First-principles data

r²SCAN run on SnPd6TeS (I4mm, no. 107) finished: ħω_p = 3.41 eV, rms electron group velocity at EF = 3.79 ×10⁵ m/s, interconnect figure of merit ρλ = 18.3 ×10⁻¹⁶ Ω m², ωp,min = 2.38 eV, ħω_p (max) = 3.82 eV, resistivity–mean free path product along the best axis = 14.4 ×10⁻¹⁶ Ω m²